According to SevenNet-l3i5 (machine-learned potential), the Zn-Cu compound Zn5Cu4 in I4/mmm, #139 (at 12 GPa) (remark: doubtful: it relaxed to a cell whose proportions differ from the given one's by over 8%) has a lowest zone-center optical phonon frequency (negative if imaginary) of 129.8 cm-1.
According to GGA-PBEsol, the Mg-La-Zn compound Mg2LaZn2 in I4/mmm, #139 has a lowest zone-center optical phonon frequency (negative if imaginary) of 95.30 cm-1.